Pt15CuZn4 in P4/mmm
functional: DFT (r2SCAN)
g(EF): 0.82 per eV per atom

SnNb2O6 in C2/c
functional: r2SCAN+rVV10
pressure coefficient of the mean refractive index: 9.43 10⁻³ per GPa
maximum stress-optic coefficient: 13.57 per TPa
largest longitudinal-mode acousto-optic figure of merit: 9.39 10⁻¹⁵ s³/kg
Brillouin figure (n⁷p²/ρv)_max: 778 10⁻⁹ m² s/kg

CN2O2Sm2 in P-3m1, #164, native oxygen interstitial (O(i))
functional: r2SCAN with HSE06 band edges
ZPL (e⁻ capture at q = 0): 2.98 eV
lattice relaxation energy for electron capture by the 0 charge state: 2.92 eV

CN2V3 in Immm, #71
functional: BEEF-vdW
E_form: -0.78 eV atom⁻¹

Tm6Pd2Al in Immm
functional: DFT (r2SCAN)
remark: 4f moments left out
magnetization M: 0.00 μ_B/atom

Ir2NbV in P4/mmm, #123
functional: DFT (r2SCAN)
length of lattice vector a: 2.819 Å
unit cell dimension c: 7.409 Å
ρ_calc: 14.90 g/cc
mean NN distance: 2.658 Å

AlCr4Te8 in F-43m
functional: r2SCAN+rVV10
magnetization M: 0.86 μ_B/atom

C15H18N2O2S in P-1, H vacancy, site 2i at 0.38 0.48 0.26
functional: r2SCAN+rVV10 with HSE06 band edges
trap level Et − Ev (+/0): 0.93 eV
trap depth Ec − Et (+/0): 3.02 eV
trap level Et − Ev (0/-): 3.10 eV
trap depth Ec − Et (0/-): 0.85 eV

CCr2Ga in R3m, #160
functional: DFT (r2SCAN)
remark: metallic, and in good metals electrons carry most of the heat
ratio of bulk modulus to shear modulus: 1.33
longitudinal wave speed cL: 6.52 km s⁻¹
S-wave velocity VS: 3.99 km s⁻¹
average sound velocity: 4.41 km s⁻¹
Debye temperature TD: 583 K
minimum phonon thermal conductivity: 1.6 W/(m K)

ordered Hg0.5Cd0.25Zn0.25S in I-42m, #121, cadmium vacancy (V(Cd))
functional: r2SCAN with HSE06 band edges
trap level Et − Ev (4+/2+): 0.30 eV
trap depth Ec − Et (4+/2+): 1.07 eV
trap level Et − Ev (2+/0): 0.63 eV
trap depth Ec − Et (2+/0): 0.74 eV
trap level Et − Ev (0/2-): 0.69 eV
trap depth Ec − Et (0/2-): 0.68 eV

Te4Ti2V in Cm, #8
functional: hybrid DFT (HSE06)
computed Eg: 0.45 eV

monoclinic As2Se3(010)/cubic InP(110)
functional: r2SCAN+rVV10
ideal work of separation: 0.43 J/m²
smallest cross-interface atomic separation: 2.93 Å
interfacial dipole: -0.34 eV